Calculated properties

Crystal; Symmetry; Case; Functional; Remark; Result; observed
half-Heusler YNiBi; -; -; DFT (r2SCAN); -; bulk modulus 88 GPa; -
film of trigonal PtS2 (0001) on orthorhombic Ag2GeS3 (100); -; -; r2SCAN+rVV10 with HSE06 band edges; -; "valence offset (film less substrate) 0.110 eV; conduction offset (film less substrate) -0.311 eV"; -
C2HAgN4O2; P21/c; -; r2SCAN+rVV10; -; "bulk over shear modulus 3.10; longitudinal sound speed 3.47 km/s; transverse sound speed 1.65 km/s; mean sound speed 1.86 km/s; Debye temperature 249 K; minimum lattice thermal conductivity 0.77 W/(m K)"; -
Tl2Pt3Sb2O12; C2/m; (023) surface; r2SCAN+rVV10; -; surface energy 1.06 J/m²; -
AgAlSnS4; Imma; hole carriers; r2SCAN + spin-orbit coupling; The undoped crystal's own electrons and holes change the coefficient by 10 μV/K or more up to 10¹⁹ per cm³ at 900 K, and the second set's often at heavier doping and lower temperature too. Those values hang on the gap, and on giving electrons and holes the same relaxation time. r2SCAN usually makes a gap too narrow. HSE06 gives these bands a gap of 1.41 eV; "Seebeck coefficient at 600 K (doping 1e+18 per cm³) 749 μV/K; Seebeck coefficient at 600 K (doping 1e+19 per cm³) 553 μV/K; Seebeck coefficient at 600 K (doping 1e+20 per cm³) 355 μV/K; Seebeck coefficient at 600 K (doping 1e+21 per cm³) 162 μV/K"; -
cubic TiW (100) [bcc (100)]/cubic RhSi (100) junction; -; -; r2SCAN+rVV10; -; "work of separation 4.21 J/m²; shortest distance across 2.45 Å; contact potential -0.897 eV"; -
TiZnGaAl; Pmmm; -; DFT (r2SCAN); metallic, and in good metals electrons carry most of the heat; "electronic thermal conductivity by Wiedemann Franz at 300 K 100 W/(m K); bulk over shear modulus 1.39; longitudinal sound speed 6.29 km/s; transverse sound speed 3.81 km/s; mean sound speed 4.21 km/s; Debye temperature 509 K; minimum lattice thermal conductivity 1.3 W/(m K)"; -
Mg2CoRhSb2; Ibam; -; DFT (r2SCAN); -; states at Fermi level with spin-orbit coupling 0.39 per eV per atom; -
Mg3Sb2; C2/m; -; r2SCAN+rVV10; -; "elastic constant (C44) 9.5 GPa; elastic constant (C55) 27.4 GPa; elastic constant (C66) 18.4 GPa; elastic constant (C15) 4.1 GPa; elastic constant (C25) 4.3 GPa; elastic constant (C35) 0.7 GPa"; -
Pd3PtIn2Te6; P-3m1; -; r2SCAN+rVV10; -; "permittivity at 633 nm (ε1) -8.3; permittivity at 633 nm (ε2) 25"; -
antiperovskite MgCo3C; Pm-3m; -; DFT (PBEsol); -; calculated band gap 0.00 eV; -
NbV2Sb; Cmcm; -; DFT (PBEsol); -; volume 16.7 Å³ per atom; -
Cu2CdO4; I41/amd; -; r2SCAN + spin-orbit coupling; The undoped crystal's own electrons and holes change the coefficient by 10 μV/K or more up to 10¹⁹ per cm³ at 600 K and up to 10²⁰ at 900 K, and the second set's often at heavier doping and lower temperature too. Those values, of which some even have their sign reversed, hang on the gap, and on giving electrons and holes the same relaxation time. r2SCAN usually makes a gap too narrow. HSE06 gives these bands a gap of 2.40 eV; "undoped Seebeck coefficient (a, 600 K) -508 μV/K; undoped Seebeck coefficient (a, 900 K) -374 μV/K; undoped Seebeck coefficient (c, 600 K) 825 μV/K; undoped Seebeck coefficient (c, 900 K) 614 μV/K"; -
DyIr2B2; Fddd; -; DFT (r2SCAN); -; "mean Bader basin volume (Dy) 15.9 Å³; mean Bader basin volume (Ir) 19.8 Å³; mean Bader basin volume (B) 8.5 Å³"; -
La2Se3; Pnma; -; r2SCAN+rVV10; -; "energy above hull 0.0 meV/atom; cohesive energy 5.67 eV/atom; density 6.10 g/cm³"; La2Se3 (I-43d): cohesive energy = 5.11 eV per atom (heats of formation), density = 6.32 g/cm³
TaVRhIr; I-4m2; -; DFT (r2SCAN); -; "interband ε2 (0.5 eV) 85; interband ε2 (0.75 eV) 38; interband ε2 (1 eV) 30; interband ε2 (1.25 eV) 29; interband ε2 (1.5 eV) 32; interband ε2 (2 eV) 27"; -
TiPt2S2Se4; P3m1; biaxially strained by -0.5% in the (0001) plane; GFN1-xTB (tight binding); doubtful: it relaxed to a cell whose proportions differ from the given one's by over 8%; lowest optical phonon at the zone centre (negative if imaginary) -45.77 cm⁻¹; -
Rb2CdSi; Cmcm; -; hybrid DFT (HSE06); -; calculated smallest direct gap 0.717 eV; -
HfAgSiAs; P4/nmm; -; hybrid DFT (HSE06); -; calculated band gap 0.00 eV; -
VMo2Si; Ama2; -; DFT (r2SCAN); -; bulk modulus 249 GPa; -
NiCuAuZn; F-43m; -; DFT (r2SCAN); -; volume 13.2 Å³ per atom; -
MnCoPd2Ni2; P2/m; -; hybrid DFT (HSE06); doubtful; energy of formation -0.33 eV per atom; -
Ni2Si/BeTe (110) contact; -; -; r2SCAN with HSE06 band edges; "this method failed a lab check: a barrier's change between two contacts on one III–V crystal; this method failed a lab check: a barrier's change between two nitrides or other such compounds on Si or Ge"; "electron barrier 1.73 eV; hole barrier 0.68 eV"; -
RbPuO3(SeO3); P1; -; DFT (r2SCAN); -; mean electron mass 48.00 electron masses; -